DFT results

r²SCAN with HSE06 band edges run on rhombohedral magnesium orthotellurate (R3), interstitial Mg, growth conditions giving the lowest defect formation energy (remark: further charges may be stable) finished: formation energy in the +2 charge state with the Fermi level at the valence band maximum = -3.47 eV, formation energy in the +1 charge state with the Fermi level at the valence band maximum = 0.54 eV, formation energy in the 0 charge state with the Fermi level at the valence band maximum = 4.30 eV
r²SCAN+rVV10 with HSE06 band edges run on rhombohedral Mg2BrCl3 (R-3m), interstitial Cl, growth conditions giving the lowest defect formation energy finished: formation energy in the 0 charge state with the Fermi level at the valence band maximum = 3.86 eV, formation energy in the -1 charge state with the Fermi level at the valence band maximum = 6.37 eV
r²SCAN with HSE06 band edges run on Cs2Pd(N3)4 (P21/c), N vacancy, site 4e at 0.16 0.68 0.63, in equilibrium with the phases into which the crystal would decompose (remark: Its formation energy is below zero at every Fermi level, so either the crystal takes up this defect in bulk, or a competing phase that would limit it isn't listed) finished: formation energy in the +1 charge state with the Fermi level at the valence band maximum = -2.55 eV, formation energy in the 0 charge state with the Fermi level at the valence band maximum = -1.00 eV, formation energy in the -1 charge state with the Fermi level at the valence band maximum = 1.70 eV
r²SCAN with HSE06 band edges run on orthorhombic calcium zirconate, interstitial O, growth conditions giving the lowest defect formation energy finished: formation energy in the +1 charge state with the Fermi level at the valence band maximum = 1.30 eV, formation energy in the 0 charge state with the Fermi level at the valence band maximum = 2.17 eV, formation energy in the -1 charge state with the Fermi level at the valence band maximum = 5.08 eV
r²SCAN with HSE06 band edges run on monoclinic Ba2MgGa2P4 (C2/m), C incorporated on the P sublattice, Wyckoff 4i, x = 0.21, y = 0, z = 0.18, growth conditions giving the defect its lowest formation energy finished: formation energy in the +1 charge state with the Fermi level at the valence band maximum = 1.77 eV, formation energy in the -1 charge state with the Fermi level at the valence band maximum = 2.84 eV
r²SCAN with HSE06 band edges run on monoclinic Ca2PtSnO6 (P21/c), interstitial O, growth conditions giving the lowest defect formation energy (remark: further charges may be stable) finished: formation energy in the 0 charge state with the Fermi level at the valence band maximum = 2.96 eV, formation energy in the -1 charge state with the Fermi level at the valence band maximum = 5.68 eV, formation energy in the -2 charge state with the Fermi level at the valence band maximum = 8.58 eV
r²SCAN with HSE06 band edges run on tetragonal tricalcium aluminate (I4/mmm), interstitial Ca, growth conditions giving the lowest defect formation energy (remark: further charges may be stable) finished: formation energy in the 0 charge state with the Fermi level at the valence band maximum = 5.59 eV
r²SCAN with HSE06 band edges run on Ag3NSeO3 (R3c), Ni on Ag's site, in equilibrium with the phases into which the crystal would decompose finished: formation energy in the +1 charge state with the Fermi level at the valence band maximum = 0.55 eV, formation energy in the 0 charge state with the Fermi level at the valence band maximum = 1.92 eV, formation energy in the -1 charge state with the Fermi level at the valence band maximum = 4.27 eV
r²SCAN with HSE06 band edges run on cubic Mg3HgS4 (P-43m), Hg-on-Mg antisite, growth conditions giving the lowest defect formation energy finished: formation energy in the +2 charge state with the Fermi level at the valence band maximum = -0.71 eV, formation energy in the 0 charge state with the Fermi level at the valence band maximum = 0.08 eV, formation energy in the -1 charge state with the Fermi level at the valence band maximum = 3.91 eV
r²SCAN with HSE06 band edges run on bixbyite indium oxide (Ia-3), N incorporated on the O sublattice, growth conditions giving the lowest defect formation energy finished: formation energy in the +3 charge state with the Fermi level at the valence band maximum = -0.89 eV, formation energy in the +2 charge state with the Fermi level at the valence band maximum = 0.22 eV, formation energy in the 0 charge state with the Fermi level at the valence band maximum = 2.88 eV, formation energy in the -1 charge state with the Fermi level at the valence band maximum = 4.89 eV
r²SCAN with HSE06 band edges run on Cu2BeSiS4 (I-42m), N on S's site, in the growth that favours it most finished: formation energy in the 0 charge state with the Fermi level at the valence band maximum = 2.10 eV, formation energy in the -1 charge state with the Fermi level at the valence band maximum = 2.97 eV
r²SCAN with HSE06 band edges run on monoclinic Ba3As2P4O16 (C2/c), interstitial O, growth conditions giving the lowest defect formation energy (remark: further charges may be stable) finished: formation energy in the 0 charge state with the Fermi level at the valence band maximum = 1.34 eV, formation energy in the -2 charge state with the Fermi level at the valence band maximum = 7.16 eV
r²SCAN with HSE06 band edges run on orthorhombic Sr2ZnO3 (Pnma), Pr incorporated on the Sr sublattice, Wyckoff position 4c at (0.09, 0.25, 0.22), growth conditions giving the defect its lowest formation energy finished: formation energy in the +1 charge state with the Fermi level at the valence band maximum = -2.70 eV, formation energy in the 0 charge state with the Fermi level at the valence band maximum = 1.57 eV
r²SCAN with HSE06 band edges run on tetragonal Ag6SiO4(SeO4) (I41/amd), Sr incorporated on the Ag sublattice, 8e site (0, 0.25, 0.11), in equilibrium with the decomposition products of the host finished: formation energy in the +1 charge state with the Fermi level at the valence band maximum = 1.29 eV, formation energy in the 0 charge state with the Fermi level at the valence band maximum = 1.95 eV
r²SCAN with HSE06 band edges run on sillenite bismuth silicon oxide, O vacancy, Wyckoff position 8c at (0.41, 0.41, 0.41), growth conditions giving the defect its lowest formation energy finished: formation energy in the +2 charge state with the Fermi level at the valence band maximum = -3.27 eV, formation energy in the 0 charge state with the Fermi level at the valence band maximum = 3.28 eV
r²SCAN with HSE06 band edges run on γ-yttrium disilicate, Si vacancy, growth conditions giving the lowest defect formation energy finished: formation energy in the +1 charge state with the Fermi level at the valence band maximum = 4.49 eV, formation energy in the 0 charge state with the Fermi level at the valence band maximum = 6.68 eV, formation energy in the -1 charge state with the Fermi level at the valence band maximum = 9.26 eV, formation energy in the -2 charge state with the Fermi level at the valence band maximum = 11.72 eV, formation energy in the -3 charge state with the Fermi level at the valence band maximum = 15.05 eV, formation energy in the -4 charge state with the Fermi level at the valence band maximum = 18.95 eV
r²SCAN+rVV10 with HSE06 band edges run on WMoS4 (P-6m2), interstitial S, in the growth that favours it most (remark: further charges may be stable) finished: formation energy in the 0 charge state with the Fermi level at the valence band maximum = 3.31 eV, formation energy in the -1 charge state with the Fermi level at the valence band maximum = 4.97 eV, formation energy in the -2 charge state with the Fermi level at the valence band maximum = 6.16 eV
r²SCAN with HSE06 band edges run on rhombohedral La2MgNiO6 (R-3), Zr incorporated on the La sublattice, growth conditions giving the lowest defect formation energy (remark: further charges may be stable) finished: formation energy in the +1 charge state with the Fermi level at the valence band maximum = 0.45 eV, formation energy in the 0 charge state with the Fermi level at the valence band maximum = 2.48 eV
r²SCAN+rVV10 with HSE06 band edges run on stannite Cu2HgSiTe4, Si-on-Cu antisite, growth conditions giving the lowest defect formation energy finished: formation energy in the +3 charge state with the Fermi level at the valence band maximum = 1.31 eV, formation energy in the +2 charge state with the Fermi level at the valence band maximum = 1.59 eV, formation energy in the +1 charge state with the Fermi level at the valence band maximum = 1.61 eV, formation energy in the -1 charge state with the Fermi level at the valence band maximum = 2.97 eV
r²SCAN+rVV10 with HSE06 band edges run on Tl3Cu3Ta2S8 (C2), Pb on Tl's site, site 4c at 0.18 0.51 0.21, in the growth that favours it most finished: formation energy in the +1 charge state with the Fermi level at the valence band maximum = -0.64 eV, formation energy in the -1 charge state with the Fermi level at the valence band maximum = 3.64 eV, formation energy in the -2 charge state with the Fermi level at the valence band maximum = 6.53 eV, formation energy in the -3 charge state with the Fermi level at the valence band maximum = 9.37 eV
r²SCAN with HSE06 band edges run on Zn2TaN3 (Cmc21), Zn vacancy, in equilibrium with the phases into which the crystal would decompose finished: formation energy in the +1 charge state with the Fermi level at the valence band maximum = 4.47 eV, formation energy in the -1 charge state with the Fermi level at the valence band maximum = 6.07 eV, formation energy in the -2 charge state with the Fermi level at the valence band maximum = 7.16 eV
r²SCAN with HSE06 band edges run on cubic Ba4Sb6O19 (I23), F incorporated on the O sublattice, 2a site at x = 0, y = 0, z = 0, growth conditions giving the lowest defect formation energy (remark: further charges may be stable) finished: formation energy in the +1 charge state with the Fermi level at the valence band maximum = -2.79 eV, formation energy in the 0 charge state with the Fermi level at the valence band maximum = -0.07 eV
r²SCAN with HSE06 band edges run on orthorhombic Mg2HgS3 (Fdd2), Mg vacancy, 8a site at x = 0, y = 0, z = 0, growth conditions giving the lowest defect formation energy (remark: further charges may be stable) finished: formation energy in the +4 charge state with the Fermi level at the valence band maximum = -0.94 eV, formation energy in the +3 charge state with the Fermi level at the valence band maximum = -0.30 eV, formation energy in the +2 charge state with the Fermi level at the valence band maximum = 0.00 eV, formation energy in the +1 charge state with the Fermi level at the valence band maximum = 1.25 eV, formation energy in the 0 charge state with the Fermi level at the valence band maximum = 2.03 eV, formation energy in the -2 charge state with the Fermi level at the valence band maximum = 4.94 eV
r²SCAN+rVV10 with HSE06 band edges run on trigonal Bi4In2S9 (P-3c1), Pb incorporated on the Bi sublattice, 4d (1/3, 2/3, z) with z = 0.02, growth limit where the defect's ΔHf is lowest finished: formation energy in the 0 charge state with the Fermi level at the valence band maximum = 0.72 eV, formation energy in the -1 charge state with the Fermi level at the valence band maximum = 0.72 eV